## K$_3$Pu(PO$_4$)$_2$ [No. 11]
r²SCAN+U results
J$_s$: 0.29 T

## CaY$_2$Si$_3$O$_{10}$ [No. 2]
r²SCAN shifted to the HSE06 gap results
long-wavelength limit of the optical refractive index n$_∞$: 1.71
electronic part of the relative permittivity (ε$_{el}$): 2.94
index of refraction at 589 nm: 1.73
long-wavelength refractive-index anisotropy: 0.016
optical anisotropy Δn (589 nm): 0.016
V$_d$: 65

## CaNi$_5$ [No. 191]
r²SCAN results
real permittivity ε′ at 633 nm: -8.3
imaginary relative permittivity (2nk) at 633 nm: 20

## Co$_2$PdNb$_4$Se$_{12}$ [No. 12]
r²SCAN+rVV10 results
electron occupation of the 3d subshell per cobalt atom: 7.8
E$_F$-referenced center of mass of the occupied Co 3d partial DOS: -1.82 eV
electron occupation of the 4d subshell per palladium atom: 8.9
E$_F$-referenced center of mass of the occupied Pd 4d partial DOS: -2.96 eV
electron occupation of the 4d subshell per niobium atom: 4.1
electron occupation of the 4p subshell per selenium atom: 4.3

## ordered Ba$_{1.5}$Sr$_{1.5}$SbN [No. 194], negative charge carriers (e⁻)
HSE06 with spin–orbit coupling results
S (600 K, doping 1e+18 cm⁻³): -568 μV/K
S (600 K, doping 1e+19 cm⁻³): -372 μV/K
S (600 K, doping 1e+20 cm⁻³): -194 μV/K
S (600 K, doping 1e+21 cm⁻³): -70 μV/K

## Cs$_2$PtTe$_4$Se$_{12}$ [No. 117]
r²SCAN+rVV10 results
mean atomic volume: 31.7 Å3/atom

## churchite-type YPO$_4$·2H$_2$O
r²SCAN+rVV10 results
electron occupation of the 2p subshell per oxygen atom: 5.0
VBM-referenced center of mass of the occupied O 2p partial DOS: -2.55 eV

## Y$_3$WAl$_3$Ge$_2$ [No. 189]
r²SCAN results
density of states at the Fermi level with spin-orbit coupling: 0.32 per eV per atom

## Ti$_3$AlN(100) [Pm-3m] on BaS(100) [Fm-3m]
r²SCAN+rVV10 with HSE06 band edges results
remark: this method failed a lab check: a barrier's change between two metals on one substrate
barrier height Φ$_{Bn}$: 0.0794 eV
barrier height Φ$_{Bp}$: 2.99 eV

## SrIn$_2$As [No. 38]
r²SCAN+rVV10 results
unscreened intraband plasma energy: 4.35 eV
lowest of the three principal unscreened plasma energies: 3.30 eV
lowest plasmon excitation energy: 12.20 eV
solar absorptance of an opaque sample: 43 %
T$_{vis}$ of a 10 nm film: 24 %
hyperbolic bandwidth: 0.00 eV

## Co$_2$Ni$_5$Rh [No. 55]
r²SCAN results
average Co Bader charge: 0.29 e
average Ni Bader charge: -0.03 e
average Rh Bader charge: -0.40 e

## Tl6SCl4 [P4/mnc], (100) surface, ending in Tl (out of TlCl2) over 2 Cl (out of TlCl2) and Tl, from the bulk band edges
r²SCAN+rVV10 results
surface ionization potential (IP): 4.70 eV

## La$_6$Au$_3$Cd$_2$Cu$_{10}$Sn$_9$ [No. 5], middle pair
r²SCAN results
d$_{min}$(Cd–Cd): 4.326 Å

## NiAl$_2$ [No. 225]
SevenNet-0 (machine-learned potential) results
mean atomic volume: 14.9 Å3/atom

## TiAg3 [P4/nmm]
r²SCAN results
remark: metallic, and in good metals electrons carry most of the heat
bulk modulus divided by modulus of rigidity: 3.01
longitudinal sound velocity v$_L$: 4.18 km s⁻¹
shear-wave speed c$_s$: 2.00 km s⁻¹
mean sound speed: 2.25 km s⁻¹
Debye temperature θ$_D$: 260 K
amorphous limit of the lattice thermal conductivity: 0.68 W/mK

## Mg$_2$NiI$_6$ [No. 162]
r²SCAN+U+rVV10 results
magnetic moment: 0.00 Bohr magnetons per atom

## RbPbRhF$_6$ [No. 74]
r²SCAN results
formation energy: -2.36 eV/atom

## Ti2W [P21/m], (010) surface, 8.9 Å film
r²SCAN results
DOS within ~0.2 eV of E$_F$: 1.175 states/eV per atom

## LaIrIn2 [Cmcm]
r²SCAN results
mean interband ε″ (800–2500 nm): 23

## CrP2 [C2/m]
r²SCAN with spin–orbit coupling results
remark: The undoped crystal's own electrons and holes change the coefficient by 10 μV/K or more up to 10²¹ per cm³ at 300 K, up to 10²¹ at 600 K and up to 10²¹ at 900 K, and the second set's often at heavier doping and lower temperature too. Those values hang on the overlap, and on giving electrons and holes the same relaxation time. r2SCAN can close a real gap. HSE06 gives these bands no gap
undoped electrical conductivity over relaxation time along the best-conducting direction at 300 K: 190 ×10¹⁸ per Ω m s
undoped electrical conductivity over relaxation time along the best-conducting direction at 600 K: 190 ×10¹⁸ per Ω m s
undoped electrical conductivity over relaxation time along the best-conducting direction at 900 K: 190 ×10¹⁸ per Ω m s
σ/τ (no doping, second principal direction, T = 300 K): 61 ×10¹⁸ per Ω m s
σ/τ (no doping, second principal direction, T = 600 K): 60 ×10¹⁸ per Ω m s
σ/τ (no doping, second principal direction, T = 900 K): 60 ×10¹⁸ per Ω m s

## non-crystalline Si$_{19.1}$Al$_{12.5}$B$_{5.2}$O$_{60}$N$_{3.2}$
r²SCAN+rVV10 results
remark: a learned potential made the glass
density (d): 2.381 g cm⁻³
E-modulus: 80.7 GPa
cation coordination number (mean): 3.95
mean bond length ⟨d⟩: 1.659 Å
formation energy: -2.85 eV/atom

## BaMg$_3$Ga [No. 11]
r²SCAN results
reflectance at a wavelength of 450 nm: 67 %
reflectance at a wavelength of 550 nm: 63 %
reflectance at a wavelength of 633 nm: 62 %
reflectance at a wavelength of 650 nm: 61 %

## Sr$_2$CoScPO$_3$ [No. 129], (001) surface plane, terminated by O over Sr
r²SCAN results
workfunction: 2.27 eV

## RaAg$_2$GeS$_4$ [No. 121]
r²SCAN shifted to the HSE06 gap results
calculated absorption onset relative to the band gap: 1.12 eV
photon energy at which the direct absorption coefficient reaches 10 μm⁻¹: 3.42 eV
direct absorption coefficient at 589 nm: 0.00 per μm
theoretical maximum power conversion efficiency of a 0.5 μm thick solar cell from direct absorption: 3.8 %